formula; symmetry; case; theory; surface electron affinity [eV]
monoclinic LuRu3O9; P2_1/m; (001)-oriented surface, top layer O, then 2 Ru, from the bulk band edges; DFT-HSE06; 4.99
Ir3Si7; Im-3m; (110) surface, ending in half a plane of Si over IrSi, from the bulk band edges; DFT-HSE06; 3.95
rhombohedral Ba4ZrO6; R-3c; (01-12)-oriented surface, top layer a half-occupied layer of Ba, then O, from the bulk band edges; DFT-r2SCAN; -0.95
rhombohedral BaBi2O4; R-3m; two-dimensional (2D) nanosheet, 1-layer slab; PBEsol+D3(BJ); 1.68